1. CCaS3 (R-3c): MACE-MPA-0 (machine-learned potential) (remark: doubtful: it relaxed to a cell whose proportions differ from the given one's by over 8%) cell volume V (hexagonal axes, 30 atoms) 693.0 Å³
2. C8FeTi5V2 (I4/mmm): r²SCAN unit-cell volume 305.6 Å³, number of formula units Z 2
3. zinc-blende SZn: r²SCAN unit cell volume 156.5 Å³, number of formula units Z 4, volume per atom 19.57 Å³
4. Mg3ZnO4 (P-43m): PBEsol+D3(BJ) unit cell volume (8 atoms) 95.02 Å³, volume per atom 11.88 Å³
5. TiV3In2C2 (P3m1): HSE volume of the unit cell 107.0 Å³, number of atoms in the cell 8
6. B1 BaTe: r²SCAN conventional cell volume (8 atoms) 352.3 Å³, volume per atom 44.04 Å³
7. GeSi2 (C2/m): GFN1-xTB (tight binding) unit-cell volume (Z = 4) 273.0 Å³
8. cubic CdS (F-43m): PBE+D3 unit cell volume 203.0 Å³, number of formula units Z 4